- TlGa2Sb3 (I-4m2): DFT-PBE unit cell volume 394.0 Å³, number of atoms in the cell 12
- Ru63Pt (Fmm2): DFT-r2SCAN volume of the unit cell (Z = 4) 3461 Å³
- ordered Ni2In1.5Al1.5 (P2/m, monoclinic): MACE-MPA-0 (machine-learned potential) volume of the unit cell 160.0 Å³, number of atoms in the cell 10
- B19 VPt (Pmma, orthorhombic): DFT (LDA) unit-cell volume (4 atoms) 53.87 Å³
- copper titanium sulfide (CuTiS2) (R3m, rhombohedral): r2SCANh unit cell volume (hexagonal axes) 204.8 Å³, number of atoms in the cell 12, volume per atom 17.07 Å³
- magnesium scandium oxide (MgSc2O) (R-3m, rhombohedral): DFT-HSE06 volume of the unit cell (hexagonal axes, Z = 3) 206.3 Å³
- L12 ErPt3: BLYP unit cell volume 73.12 Å³, number of formula units Z 1
- cubic double perovskite barium yttrium niobate: MACE-MPA-0 (machine-learned potential) volume of the conventional unit cell 626.9 Å³, number of atoms in the cell 40, volume per atom 15.67 Å³
- cesium iridium sulfide (Cs4IrS4) (C2/m, monoclinic): DFT-PBEsol (remark: not the ground state) unit cell volume (Z = 2) 616.2 Å³
- NaNi5Ge3 (P4/mmm): DFT-r2SCAN unit cell volume 121.7 Å³, number of atoms in the cell 9
- Zn2HgSe2Te (Cm, monoclinic): PET-MAD-S 1.6 (machine-learned potential) cell volume V (12 atoms) 320.4 Å³, volume per atom 26.70 Å³
- lithium neptunium plutonium selenide (Li3NpPu2Se6) (C2/m, monoclinic): DFT-r2SCAN volume of the unit cell (Z = 2) 589.4 Å³, volume per atom 24.56 Å³